Formula; Space group; System; Method; Remark; Result
TiBiSc2O6; #155; at 6 GPa; AM05+U; doubtful; "density of states within about 0.2 eV of the Fermi level 0.230 states/eV per atom; spin polarisation near the Fermi level 42.30 %"
Au2AgIn; P3m1; -; PBEsol; doubtful; density of states within about 0.2 eV of the Fermi level 0.242 states/eV per atom
Li; #225; -; r2SCAN+rVV10; -; "density of states within about 0.2 eV of the Fermi level 0.460 states/eV per atom; mean Fermi velocity 8.638 10⁵ m/s"
Ni3Si; Pm-3m; -0.8% uniaxial strain along [111]; PBE; doubtful; density of states within about 0.2 eV of the Fermi level 0.475 states/eV per atom
ZrC2; P6/mmm; -; PBEsol; -; "density of states within about 0.2 eV of the Fermi level 0.290 states/eV per atom; mean Fermi velocity 8.583 10⁵ m/s; Drude plasma energy (mean over directions) 8.360 eV; Drude plasma energy (in the basal plane) 8.802 eV; resistivity times mean free path, ρλ (mean over directions) 6.705 10⁻¹⁶ Ω m²; resistivity times mean free path, ρλ (in the basal plane) 6.163 10⁻¹⁶ Ω m²"
NbRuAl2; #119; -; r2SCAN+rVV10; -; "density of states within about 0.2 eV of the Fermi level 0.473 states/eV per atom; mean Fermi velocity 4.155 10⁵ m/s"
hexagonal WC; #187; +1.5% biaxial strain in the (10-10) plane; PBEsol; -; "density of states within about 0.2 eV of the Fermi level 0.138 states/eV per atom; Drude plasma energy (mean over directions) 3.139 eV; resistivity times mean free path, ρλ (mean over directions) 27.89 10⁻¹⁶ Ω m²; energy relative to the unstrained cell 12.56 meV/atom; mean in-plane stress, positive in tension 13.01 GPa"
ordered Na0.5Li0.5TaS3; #65; -; PBEsol; -; density of states within about 0.2 eV of the Fermi level 0.190 states/eV per atom